First-principles data

Compound & Symmetry & Method & Result \\
\hline
GeSi$_2$Sr$_5$ & I4/mcm, No. 140 & r2SCAN meta-GGA & α$_s$ (opaque sample) 59 %; fraction of daylight transmitted by a 10-nm-thick film 27 %; width of the hyperbolic region 0.00 eV; average interband ε₂ between 800 and 2500 nm 7.0 \\
Au$_4$BiY & F-43m, No. 216 & r2SCAN meta-GGA & α$_s$ (opaque sample) 39 %; fraction of daylight transmitted by a 10-nm-thick film 16 %; average interband ε₂ between 800 and 2500 nm 48 \\
NiSSn & Pca2$_1$, No. 29 & r2SCAN meta-GGA & α$_s$ (opaque sample) 48 %; fraction of daylight transmitted by a 10-nm-thick film 18 %; width of the hyperbolic region 0.00 eV; average interband ε₂ between 800 and 2500 nm 16 \\
Ge$_3$La$_5$P & P6$_3$/mcm, No. 193 & r2SCAN meta-GGA & α$_s$ (opaque sample) 54 %; fraction of daylight transmitted by a 10-nm-thick film 27 %; width of the hyperbolic region 0.00 eV; average interband ε₂ between 800 and 2500 nm 22 \\
Ge$_2$InMgY & P3m1, No. 156 & r2SCAN meta-GGA & α$_s$ (opaque sample) 49 %; fraction of daylight transmitted by a 10-nm-thick film 22 %; width of the hyperbolic region 0.00 eV; average interband ε₂ between 800 and 2500 nm 14 \\
Bi$_5$La$_4$Y & I4/m, No. 87 & r2SCAN+rVV10 & α$_s$ (opaque sample) 60 %; fraction of daylight transmitted by a 10-nm-thick film 35 %; width of the hyperbolic region 0.00 eV; average interband ε₂ between 800 and 2500 nm 11 \\
BaPV & P4/nmm, No. 129 & r2SCAN+rVV10 & α$_s$ (opaque sample) 59 %; fraction of daylight transmitted by a 10-nm-thick film 43 %; width of the hyperbolic region 0.00 eV; average interband ε₂ between 800 and 2500 nm 18 \\
Tb3AlC & Pm-3m & r2SCAN meta-GGA & α$_s$ (opaque sample) 53 %; fraction of daylight transmitted by a 10-nm-thick film 24 %; average interband ε₂ between 800 and 2500 nm 19 \\
AuGeY & P-62m, No. 189 & r2SCAN meta-GGA & α$_s$ (opaque sample) 48 %; fraction of daylight transmitted by a 10-nm-thick film 22 %; width of the hyperbolic region 0.00 eV; average interband ε₂ between 800 and 2500 nm 23 \\
Ba2RhAs & Amm2 & r2SCAN+rVV10 & α$_s$ (opaque sample) 56 %; fraction of daylight transmitted by a 10-nm-thick film 29 %; width of the hyperbolic region 0.00 eV; average interband ε₂ between 800 and 2500 nm 8.2 \\
NiInTaSe3 & P21/m & r2SCAN meta-GGA & α$_s$ (opaque sample) 62 %; fraction of daylight transmitted by a 10-nm-thick film 32 %; width of the hyperbolic region 0.00 eV; average interband ε₂ between 800 and 2500 nm 7.4 \\